First-principles data

| compound | space group | case | theory | E_f (unrelaxed) [eV] | change in total magnetic moment [μB] |
|---|---|---|---|---|---|
| Cr₄Al₁₁ | P1̄ | neutral missing chromium atom, Wyckoff position 2i (0.28, 0.85, 0.6), Cr-rich limit | r2SCAN | 1.60 | 2.3 |
| La₃TaO₇ | P1̄ | neutral missing lanthanum atom, Wyckoff position 2i (0.25, 0.47, 0.39), La-rich limit | r2SCAN | 14.98 | 1 |
| monoclinic Gd₂SiO₅ | - | neutral missing silicon atom, at the Si-rich extreme | r2SCAN | 15.33 | 2 |
| Ti₅Ga₄ | P6₃/mcm | neutral missing gallium atom, 2b lattice site, (x, y, z) = (0, 0, 0), Ga-rich chemical potential limit | r2SCAN | 1.28 | -1.9 |